MnGaAlSe4 [I-4] / r2SCAN+rVV10 / m_n* parallel to the (001) plane: 1.8 m_0 / electron effective mass along c: 0.95 m_0
CsPbI2Cl [P4/mmm] / r2SCAN+rVV10 / m_n* parallel to the (001) plane: 0.14 m_0 / electron effective mass along c: 1.1 m_0
RbTl2BiBr6 [R3] / r2SCAN+rVV10 / m_n* parallel to the (001) plane: 1.9 m_0 / electron effective mass along c: 2.2 m_0
AcAlH6 [R-3m] / r2SCAN / m_n* parallel to the (001) plane: 0.24 m_0 / electron effective mass along c: 1.1 m_0
Cs2Sb2OF10 [P2/c] / r2SCAN / electron eff. mass (25° off the (100) normal): 0.80 m_0 / electron effective mass along b: 0.95 m_0 / electron effective mass along [10−1]: 1.0 m_0
BiAsSe3 [P2_1/m] / r2SCAN+rVV10 / electron effective mass along b: 0.14 m_0 / m_e* (5° from c*): 0.35 m_0 / electron m* at 5° relative to the a axis: 0.53 m_0
ordered W0.5Mo0.5SeS [P3m1] / r2SCAN+rVV10 / m_n* parallel to the (001) plane: 0.43 m_0
C14H10ClN3S [P-1] / r2SCAN+rVV10 / conduction-band effective mass at 14° from the c axis: 7.9 m_0 / electron m* at 9° relative to [1−10]: 15 m_0 / electron eff. mass (30° off the (100) normal): 21 m_0
Nd3VO4Se3 [Pm] / r2SCAN / conduction-band effective mass at 13° from the c axis: 1.2 m_0 / electron eff. mass (13° off the (100) normal): 4.2 m_0 / electron effective mass along b: 7.7 m_0
BaAgIrF6 [P312] / r2SCAN / m_n* parallel to the (001) plane: 0.60 m_0 / electron effective mass along c: 0.66 m_0
Y2Te3 [C2/c] / r2SCAN+rVV10 / electron m* at 2° relative to [101]: 0.24 m_0 / electron effective mass along b: 0.26 m_0 / electron effective mass along [10−1]: 0.93 m_0
ordered Cs0.75K0.25F [Cmmm] / r2SCAN / electron effective mass along c: 0.48 m_0 / electron effective mass along b: 0.51 m_0 / m_e*[100]: 0.52 m_0
Li2Ti2NiPdGa2 [P-4m2] / r2SCAN / m_n* parallel to the (001) plane: 2.5 m_0 / electron effective mass along c: 1.1 m_0
SrPdO3 [Pnma] / r2SCAN / electron effective mass along c: 1.7 m_0 / m_e*[100]: 2.0 m_0 / electron effective mass along b: 2.2 m_0
Na3Ba3BiAs2 [P-62m] / r2SCAN+rVV10 / m_n* parallel to the (001) plane: 0.58 m_0 / electron effective mass along c: 0.20 m_0
ordered Na0.25Li0.75NH2 [I-4] / r2SCAN / m_n* parallel to the (001) plane: 0.59 m_0 / electron effective mass along c: 0.51 m_0
monoclinic Li2TiO3 / r2SCAN / electron eff. mass (5° off the (100) normal): 1.8 m_0 / electron effective mass along b: 2.2 m_0 / conduction-band effective mass at 5° from the c axis: 3.4 m_0
NaPb2InCl8 [P2/m] / r2SCAN+rVV10 / electron m* at 7° relative to [10−1]: 1.1 m_0 / electron m* at 4° relative to [101]: 1.2 m_0 / electron effective mass along b: 6.0 m_0
TaBrCl4 [P-1] / r2SCAN+rVV10 / m_e* (10° from c*): 2.8 m_0 / electron eff. mass (9° off the (100) normal): 10 m_0 / electron effective mass at 12° from the b axis: 27 m_0
Ca5In2P6 [Pbam] / r2SCAN / electron effective mass along c: 0.27 m_0 / electron effective mass along b: 0.38 m_0 / m_e*[100]: 1.4 m_0
Ba2Fe2AlF11 [P32] / r2SCAN+U / m_n* parallel to the (001) plane: 26 m_0 / electron effective mass along c: 43 m_0
La2AgInSe5 [Pnma] / r2SCAN+rVV10 / electron effective mass along b: 0.28 m_0 / m_e*[100]: 0.38 m_0 / electron effective mass along c: 1.3 m_0
TiP2Se6 [R3] / r2SCAN+rVV10 / m_n* parallel to the (001) plane: 2.6 m_0 / electron effective mass along c: 3.8 m_0
BaSe3 [Cmcm] / r2SCAN+rVV10 / electron effective mass along c: 0.15 m_0 / m_e*[100]: 0.31 m_0 / electron effective mass along b: 0.40 m_0